Calculated properties

| crystal | space group | experiment | method | total magnetic moment per atom [μB/atom] |
|---|---|---|---|---|
| C₂₈H₂₈CoN₂O₁₂ | P1̄ | - | r2SCAN+rVV10 | 0.04 |
| NbCo3Ge2 | P4/mmm | - | WC | 0.18 |
| BiNb₃SbTe₅ | Fmm2 | - | r2SCAN+rVV10 | 0.00 |
| Li₃Ni₂TiO₆ | C2/m | - | r2SCAN+U | 0.00 |
| BaSr2AlO4F | I4/mcm | - | r2SCAN | 0.00 |
| trinickel tetraselenide | R3̄m | - | r2SCAN+rVV10 | 0.00 |
| Ta₃Te₄ | C2/m | - | r2SCAN | 0.00 |
| FeCo | Imma | FeCo (CuZn type, Pm-3m): saturation moment per atom 2.35 μB (0 K, ordered state) | r2SCAN | 2.35 |